Computed values

crystal	symmetry	system	functional	remark	result
monoclinic Al4In2AsPSb4	Cm	-	optB88-vdW	doubtful: it includes the strain energy of another functional's geometry	ΔE_mix vs. P3m1 InAl2PSb2 and P3m1 InAl2AsSb2 -0.408 meV per atom
rhombohedral Co3Mg2Sb	R-3m	-	r2SCAN	-	largest spin magnetic moment in an atom-centered sphere 1.63 μ_B
amorphous Si15Se85	-	-	r2SCAN+rVV10	a learned potential made the glass	dens. 3.79 g/cm^3
Pd4Se(001) (P-42_1c)/LaAlO3(01-12) (R-3c)	-	-	r2SCAN+rVV10	-	minimum atom–atom distance between film and substrate 2.10 Å
tetragonal Pd6NbTe	P4/mmm	-	r2SCAN	-	occupation n_4d per Nb atom 3.9; occupied Nb 4d band center relative to the Fermi level -3.42 eV; occupation n_4d per Pd atom 9.3; occupied Pd 4d band center relative to the Fermi level -3.10 eV; occupation n_5s per Te atom 1.8; occupied Te 5s band center relative to the Fermi level -12.19 eV
orthorhombic MgCsH3	-	-	r2SCAN	-	H2 release energy 0.87 eV per molecule; weight fraction released as H2 in the first step 0.31 %
Ag4Au3Ga	I4/mmm	-	r2SCAN+rVV10, from the Fermi surface	-	average plasma frequency 6.86 eV
monoclinic Mg2Si2P3As	C2	-	PBEsol	-	lowest optical phonon frequency at Γ (imaginary shown as negative) 98.63 cm-1
rhombohedral Ti7Sr2O16	R-3	mobile electrons	HSE06 with spin–orbit coupling	The electrons are so heavy that they may hop rather than move in bands, which the calculation assumes	thermoelectric power at 900 K and a carrier density of 1e+18 cm⁻³ -879 uV/K; thermoelectric power at 900 K and a carrier density of 1e+19 cm⁻³ -680 uV/K; thermoelectric power at 900 K and a carrier density of 1e+20 cm⁻³ -482 uV/K; thermoelectric power at 900 K and a carrier density of 1e+21 cm⁻³ -282 uV/K
monoclinic WCu2O4	C2	-	r2SCAN	-	magnetic moment 0.0 μB/atom
orthorhombic Ir2LaB2	Fddd	-	r2SCAN	-	average phonon frequency of the La atoms 102 cm-1; average phonon frequency of the Ir atoms 142 cm-1; average phonon frequency of the B atoms 510 cm-1
amorphous Ge0.5S0.3Si0.11Sn0.09	-	-	r2SCAN+rVV10	a learned potential made the glass	dens. 4.23 g/cm^3